Calculated properties

ordered TaMo0.5W0.5Se4 in Pm, No. 6 / rev-vdW-DF2 / conventional cell volume 254.2 Å³ / number of atoms in the cell 12 / volume per atom 21.18 Å³
KYS2 in R-3m, No. 166 / SevenNet-l3i5+D3(BJ) (machine-learned potential) / volume of the conventional unit cell (hexagonal axes) 302.9 Å³ / number of formula units Z 3
zinc-blende AlAs in F-43m / PBE / cell volume V (Z = 4) 188.7 Å³
Al5InAs2P4 in P1, No. 1 / GFN1-xTB (tight binding) / conventional cell volume 266.3 Å³ / number of atoms in the cell 12
Sr2SCl2 in R-3m, No. 166 / vdW-DF-cx / cell volume (hexagonal axes, Z = 3) 446.1 Å³
NaTe in C2/m / LDA / unit cell volume 223.6 Å³ / number of atoms in the cell 8
V5Cu in Cmmm, No. 65 / vdW-DF-cx / volume of the unit cell 154.4 Å³ / number of formula units Z 2 / volume per atom 12.87 Å³
Rb4CdAs2 in R-3m, No. 166 / r2SCAN+rVV10 / cell volume (hexagonal axes, 21 atoms) 882.2 Å³
Cs2RbCeI6 in I4/m, No. 87 / r2SCAN+U / unit cell volume 1085 Å³ / number of formula units Z 2
Bi2Te3-type In2Te3 in R-3m / optB88-vdW / volume of the conventional unit cell (hexagonal axes, 15 atoms) 486.8 Å³
iridium monoboride in Pnma, No. 62 / PBEsol / volume of the unit cell 88.72 Å³ / number of atoms in the cell 8
zirconium orthosilicate in P321, No. 150 / LAK / unit cell volume (Z = 2) 242.7 Å³
LiMg2Co5Ge2 in R-3m, No. 166 / r2SCAN / cell volume (hexagonal axes) 364.8 Å³ / number of formula units Z 3 / volume per atom 12.16 Å³
Y4InSeS2 in I-4m2, No. 119 / PET-MAD-S 1.6 (machine-learned potential) / cell volume (16 atoms) 391.5 Å³ / volume per atom 24.47 Å³
NaCl-type yttrium monosulphide / PBEsol / cell volume 162.6 Å³ / number of formula units Z 4
BaAm2Si2S8 in Cc, No. 9 / r2SCAN / unit-cell volume 1292 Å³ / number of atoms in the cell 52 / volume per atom 24.85 Å³
TaPt2 in Immm / r2SCAN / cell volume V 94.74 Å³ / number of atoms in the cell 6 / volume per atom 15.79 Å³
AgTlSe2 in R3m, No. 160 / PBEsol / volume of the conventional unit cell (hexagonal axes) 340.8 Å³ / number of atoms in the cell 12
CeMoO4Cl in Pc, No. 7 / r2SCAN+U / volume of the conventional unit cell (Z = 4) 443.0 Å³ / volume per atom 15.82 Å³
Ta4W5 in I4/mmm, No. 139 / MACE-MPA-0 (machine-learned potential) / unit cell volume (Z = 2) 304.7 Å³
BaYLiSe3 in P21/m, No. 11 / PBEsol / unit cell volume (Z = 2) 321.5 Å³ / volume per atom 26.79 Å³
cesium hexafluoroiodate(V) in R-3m, No. 166 / mBEEF / unit cell volume (hexagonal axes, Z = 3) 482.6 Å³
Sr3SnNb8O24 in P-1, No. 2 / r2SCAN / volume of the conventional unit cell 956.2 Å³ / number of formula units Z 2
rock-salt ZrC in Fm-3m / MACE-MPA-0 (machine-learned potential) / unit cell volume 105.8 Å³ / number of atoms in the cell 8 / volume per atom 13.22 Å³